Calculated properties

[r2SCAN] Y₅Ru₂Sn (#140): magnetic moment = 0.75 μB/formula unit
[r2SCAN+rVV10] K₃Sb₂Te₃ (#146): magnetic moment = 0.00 μB/formula unit
[r2SCAN] YZr4N4 (I4/m): magnetic moment = 0.00 μB/formula unit
[r2SCAN] YNi₃Be₂ (#191): magnetic moment = 0.00 μB/formula unit
[r2SCAN] YCu5Sn (Pnma): magnetic moment = 0.00 μB/formula unit
[AM05] MnCu₂SO₆ (#146) (remark: doubtful; another spin order may be lower): magnetic moment = 2.99 μB/formula unit
[HSEsol] Mg₈Hg₃SnSe₁₂ (#1): magnetic moment = 0.00 μB/formula unit
[r2SCAN+rVV10] barium hexafluorostannate (#148): magnetic moment = 0.00 μB/formula unit
[r2SCAN+U] LaZnFe₂O₆ (#6): magnetic moment = 0.00 μB/formula unit
[PBEsol] spinel manganese ferrite (remark: not the ground state): magnetic moment = 11.48 μB/formula unit
[r2SCAN+U] Nb₅V₄O₁₂ (#6): magnetic moment = 0.00 μB/formula unit
[r2SCAN] BaGd₆Sc₇O₁₃F (#146) (remark: the magnetic order is undecided): magnetic moment = 14.0 μB/formula unit
[r2SCAN] Pb₂FeNbO₆ (#123) (remark: another spin order may be lower): magnetic moment = 4.85 μB/formula unit
[r2SCAN] BaSrSiO4 (Cmc21): magnetic moment = 0.00 μB/formula unit
[r2SCAN] In11S16 (P-4m2): magnetic moment = 0.00 μB/formula unit
[r2SCAN+U] Fe3Al2Si3O12 (Cc) (remark: the magnetic order is undecided): magnetic moment = 0.00 μB/formula unit